First-principles data

[r2SCAN] ordered Sn0.2Ge0.8Se (C2/m, monoclinic): 450 nm reflectance = 69 %, 550 nm reflectance = 72 %, 633 nm reflectance = 66 %, 650 nm reflectance = 65 %